Calculated properties

* Zr6RuAl2 in P-62m: r2SCAN modulus of the aluminum nuclear quadrupole coupling e²Qq/h 11.6 MHz, highest Al NQR frequency 3.49 MHz
* BaCaPt2As2 in P-3m1: r2SCAN modulus of the calcium nuclear quadrupole coupling e²Qq/h 0.581 MHz, highest Ca NQR frequency 0.125 MHz, V_zz(As) -8.38 ×10²¹ V/m², asymmetry parameter of the electric field gradient at As 0.00, modulus of the arsenic nuclear quadrupole coupling e²Qq/h 63.0 MHz, highest As NQR frequency 31.5 MHz
* tetragonal Sc2Pt3CuSi4 in P-4m2: r2SCAN modulus of the copper nuclear quadrupole coupling e²Qq/h 4.05 MHz, highest Cu NQR frequency 2.02 MHz
* trigonal Mg10In6Ga in P-31m: r2SCAN modulus of the gallium nuclear quadrupole coupling e²Qq/h 14.8 MHz, highest Ga NQR frequency 7.38 MHz